First-principles data

Within DFT (r2SCAN), rhombohedral K3LiPb3O8 (R-3m) is found to have a modulus of rigidity of 38.0 GPa, a Young's modulus of 96.8 GPa, a ν of 0.27, a density ρ of 6.18 g/cm³, a K of 69.7 GPa and an elastic anisotropy index Aᵁ of 0.56.